First-principles data

formula	space group	theory	result
Fe4PdRe3	P-6m2	DFT (r2SCAN)	cell volume (Z = 1) 107.3 Å³
Ag2AuGa6Ni3Pd3	R3	hybrid DFT (HSE06)	unit-cell volume (hexagonal axes, 45 atoms) 703.9 Å³